* Y2MnAg in P4/mmm: r2SCAN meta-GGA wavelength (dip in reflectance) 450 nm, reflectance (dip in reflectance) 35 %
* Y₃RuSn₃Ge₂ in P6̄2m, #189: optB86b-vdW density of states within about 0.2 eV of the Fermi level 0.548 states/eV per atom
* K2TiF6 in Fm-3m: r2SCAN meta-GGA nearest neighbours (Ti–F) 1.87 Å, nearest neighbours (K–F) 2.92 Å
* MnGeO₄ in P2₁/c, #14: HSE06 hybrid DFT calculated least direct gap 2.66 eV, calculated band gap with spin-orbit coupling 2.66 eV
* C₁₂H₁₁BrO₂ in P2₁, #4: r²SCAN+rVV10 electron mass (along a) 2.1 m_e, electron mass (along b) 2.3 m_e, electron mass (along c) 3.1 m_e
* MgZnTeSe in R3m: r2SCAN meta-GGA powder d 15.1 pm/V, largest d with pump and harmonic polarised alike 21.6 pm/V, Miller ratio 0.134 pm/V
* MgInMoF₆ in P3̄1c, #163: r²SCAN+U energy above hull 72 meV/atom, density 3.81 g/cm³
* Cs₃PaTe₈ in I4̄2m, #121: r²SCAN+rVV10 energy above hull 24 meV/atom, cohesive energy 3.31 eV/atom, density 5.19 g/cm³, formation energy with spin-orbit coupling -0.880 eV/atom